Simulation summary

Q: What does DFT-r2SCAN give for a neutral S vacancy in Ag2CdSiSeS3 (Cm) (site 2a at 0.87 0 0.7, S-rich)?
A: The energy of formation with atoms fixed at their unrelaxed positions is 3.49 eV and the change in total magnetic moment is 0.0 μ_B.

Q: What does DFT-r2SCAN give for a neutral Si vacancy in α-Ta5Si3 (I4/mcm) (site 8h at 0.37 0.87 0, Si-rich)?
A: The energy of formation with atoms fixed at their unrelaxed positions is 2.57 eV and the change in total magnetic moment is 0.0 μ_B.